| crystal | space group | theory | max. long-lived d moment (PM state) [Bohr magnetons] | maximum short-time (τ = 0) d-shell moment [Bohr magnetons] | quasiparticle mass renormalization |
|---|---|---|---|---|---|
| Mg6Rh2Pt intermetallic | P-3m1 | PBEsol+DMFT | 0.000 | 0.940 | 1.035 |